compound & symmetry & method & volume of the unit cell [Å³] & number of atoms in the cell \\
\hline
bismuth sulfide & No. 114 & DFT-PBEsol & 548.3 & 20 \\